Simulation summary

With r2SCAN, we obtain for NbRuSi in Ima2 a unit cell volume of 526.7 Å³ and a number of atoms in the cell of 36.

Calculations on K$_3$CmSi$_2$O$_7$ in P6$_3$/mmc with r2SCAN yield a unit cell volume (26 atoms) of 427.7 Å³.

With LDA, we obtain for InO$_2$Sn in R$\bar{3}$m a unit cell volume (hexagonal axes, 12 atoms) of 184.4 Å³.

Calculations on GeSiC3 in R-3m with SCAN+rVV10 yield a unit cell volume (hexagonal axes, Z = 6) of 307.3 Å³ and a volume per atom of 10.24 Å³.